Measurements on CdSiP2 (I-42d) find a band gap of 2.2 eV (chalcopyrite, 0 K). At the HSE06+D3 level, CdSiP2 in I-42d shows a computed bandgap energy of 1.92 eV.

At the r²SCAN with HSE06 band edges level, S at the O position in cerussite (lead carbonate) in #62 (4c lattice site at (0.1, 0.25, 0.59) in reduced coordinates) (remark: further charges may be stable) shows an unpaired-electron count n_unp at a net charge of +1 of 1 and an unpaired-electron count n_unp at a net charge of 0 of 0.00.

At the HSE06 with spin–orbit coupling level, holes in PtS in P42/mmc shows a S (300 K, doping 1e+18 cm⁻³) of 463 uV/K, a S (300 K, doping 1e+19 cm⁻³) of 271 uV/K, a S (300 K, doping 1e+20 cm⁻³) of 128 uV/K and a S (300 K, doping 1e+21 cm⁻³) of 72 uV/K.

According to r²SCAN+rVV10, Cd1 Na1 Sb1 Te3 in #11 has an occupation n_4d per Cd atom of 10, a DOS-weighted average of E − E_VBM over occupied Cd 4d states of -8.57 eV, an occupation n_5s per Sb atom of 1.9, a DOS-weighted average of E − E_VBM over occupied Sb 5s states of -8.43 eV, an occupation n_5p per Sb atom of 2.7 and an occupation n_5s per Te atom of 1.9.

At the r²SCAN with spin–orbit coupling level, holes in the valence band of TlIO4 (thallium(I) periodate) in #88 shows a S (600 K, doping 1e+18 cm⁻³) of 793 uV/K, a S (600 K, doping 1e+19 cm⁻³) of 594 uV/K, a S (600 K, doping 1e+20 cm⁻³) of 396 uV/K and a S (600 K, doping 1e+21 cm⁻³) of 194 uV/K.

At the r2SCAN level, K2PdF5 in P4/mmm shows an occupation n_3p per K atom of 6.0, a DOS-weighted average of E − E_VBM over occupied K 3p states of -12.66 eV, an occupation n_4d per Pd atom of 7.9, a DOS-weighted average of E − E_VBM over occupied Pd 4d states of -3.44 eV, an occupation n_2p per F atom of 5.6 and a DOS-weighted average of E − E_VBM over occupied F 2p states of -4.28 eV.

According to LDA, As1 C1 Nb1 Zr1 in #164 (+2.4% isotropic strain within the (10-10) plane) has a D(E) averaged from about 0.4 eV below to about 0.4 eV above EF of 0.392 states/eV per atom.

According to HSE06, Cu3 Mo1 S4 in #44 has a highest spin moment of any atom of 0.673 Bohr magnetons.

At the r²SCAN+U level, Co1 O9 Se3 Sr2 in #2 (at T = 300 K) shows a cubic anharmonic force as a percentage of the harmonic force at classical thermal displacements of 16, a four-phonon share of heat-carrying phonon scattering in per cent of 14 and a percentage of lattice thermal conductivity from wave-like tunnelling of 27.

According to HSE06, F6 Rh1 Sr1 in #148 has a largest sphere-integrated Rh moment magnitude of 0.62 Bohr magnetons.

At the HSE06 level, a (10-10)-oriented As2 Mo1 Ta1 surface in #164 (thickness t = 5.7 Å) shows a D(E) averaged from about 0.2 eV below to about 0.2 eV above EF of 0.603 states/eV per atom.

According to r²SCAN+rVV10, Ag2 As1 Ba1 S4 in #23 has an average Bader charge of Ag of 0.38 e, an average Bader charge of Ba of 1.52 e, an average Bader charge of As of 0.96 e and an average Bader charge of S of -0.81 e.

According to r2SCAN, ZrTiIr6 in Fm-3m (+1.6% uniaxial strain along [001], other dimensions held) has an avg. NN distance rNN of 2.765 Å, a shortest Ir–neighbor distance in the first coordination shell of 2.765 Å and a distance from Ir to its farthest first-shell neighbor of 2.787 Å.

According to r²SCAN with HSE06 band edges, an interstitial Ag atom in B-tantala (at the chemical potential limit most favorable to the defect) (remark: further charges may be stable) has a formation energy in the +3 charge state with the Fermi level at the valence band maximum of -3.21 eV, a formation energy in the +2 charge state with the Fermi level at the valence band maximum of -2.06 eV and a formation energy in the 0 charge state with the Fermi level at the valence band maximum of 4.00 eV.

According to SOGGA, a (100)-oriented slab of Ag2 La1 Zn2 (about 8 Å thick, orientation given in the ordered crystal's axes, with gold in place of the outermost silver) has a work function Φ of 3.63 eV.

At the HSE06 level, Al1 P1 Se1 in #12 shows a computed energy band gap of an isolated layer of 1.69 eV.

According to r2SCAN, Ag1 In1 O1 Y4 in #63 has an optical reflectivity R at 450 nm of 49 %, an optical reflectivity R at 550 nm of 53 %, an optical reflectivity R at 633 nm of 55 % and an optical reflectivity R at 650 nm of 55 %.

According to HSE06 with spin–orbit coupling, n-type carriers in Ag2 S3 Sn1 Te1 Zn1 in #8 has a S (600 K, doping 1e+18 cm⁻³) of -357 uV/K, a S (600 K, doping 1e+19 cm⁻³) of -174 uV/K and a S (600 K, doping 1e+20 cm⁻³) of -68 uV/K.

At the HSE06 level, α-tantalum hemicarbide (sheared by +1.2% between the [11-20] and [1-100] axes) (remark: without LO-TO splitting) shows a highest Γ-point phonon frequency of 687 1/cm.

According to r2SCAN, C1 Fe3 Zn1 in #166 (remark: without LO-TO splitting) has a highest Γ-point phonon frequency of 743 1/cm.

According to HSE06, ordered GeZr0.5Ti0.5O4 in #44 (with the lattice vectors of Hf2ZrTiO8) has an avg. NN distance rNN of 1.968 Å and an average distance from the Ge site to its 6 nearest neighbors of 2.005 Å.

According to HSE06 with spin–orbit coupling, n-type carriers in Cu1 Sb1 Sr1 in #194 has a S (900 K, doping 1e+18 cm⁻³) of 53 uV/K, a S (900 K, doping 1e+19 cm⁻³) of -1 uV/K, a S (900 K, doping 1e+20 cm⁻³) of -298 uV/K and a S (900 K, doping 1e+21 cm⁻³) of -193 uV/K.

At the r²SCAN+rVV10 level, Pt1 S1 Te1 in #12 shows an ε′(633 nm) of 8.3 and an imaginary part of the dielectric function at 633 nm of 22.

According to DD-RSH-CAM, a native Ge interstitial in Ge2 N6 Sr5 in #15 has a transition level ε(4+/2+) measured from the VBM of 1.37 eV, a transition level ε(4+/2+) measured down from the CBM of 1.66 eV, a transition level ε(2+/0) measured from the VBM of 2.18 eV, a transition level ε(2+/0) measured down from the CBM of 0.86 eV and a transition level ε(0/-) measured from the VBM of 2.26 eV.

As measured, HgTeO3 (phase not stated) has a density of 7.66 g/cm³. At the r2SCAN level, HgTeO3 in P-1 shows a calculated density of 7.86 g/cm3, an energy relative to competing phases of 12 meV/atom and a cohesive energy of 3.08 eV/atom.

According to HSE06, Cu3 Mn1 Se4 in #215 has a computed band gap in one spin channel of 3.04 eV.

According to r2SCAN, HfOsSi in P-62m has an average interband dielectric loss factor ε″ over the 800–2500 nm band of 23.

At the r2SCAN level, a (11-20)-oriented hexagonal gadolinium indate surface (O termination above 2 O, 3 In, 2 O, O and Gd6O6) shows a computed Eg,surf of 2.41 eV.

At the r2SCAN level, NaGaH4 (sodium tetrahydrogallate) in #63 shows a calculated density of 2.06 g/cm3, an energy relative to competing phases of -17 meV/atom and a cohesive energy of 2.37 eV/atom.

At the r²SCAN+rVV10 with HSE06 band edges level, an interstitial H atom in ordered In0.5Al0.5Sb in #160 shows a transition level ε(+/-) measured from the VBM of 0.31 eV and a transition level ε(+/-) measured down from the CBM of 0.85 eV.

According to PBEsol, MgZn5S3Te3 in P3m1 has a formation enthalpy of -0.65 eV/atom.

At the r²SCAN+rVV10 with HSE06 band edges level, Pna21 MgSiN2(010) on Pmc21 InGaN2(010) [wurtzite (10-10)] shows a valence-band edge of the film above that of the substrate of -0.277 eV and a conduction-band edge of the film above that of the substrate of 3.72 eV.